Simulation summary

CdHgSeTe (Pmm2) by PBE => unit cell volume (4 atoms) 132.7 Å³
NaCl-type CaTe by r2SCAN => cell volume V 259.9 Å³, number of formula units Z 4, volume per atom 32.49 Å³
HfSn₂S₄Se₂ (C2/m) by PET-OMat-S+D3(BJ) (machine-learned potential) => unit cell volume (18 atoms) 422.5 Å³
MgIn4Sn2Te5I4 (P3m1) by r2SCAN => cell volume V (Z = 1) 605.1 Å³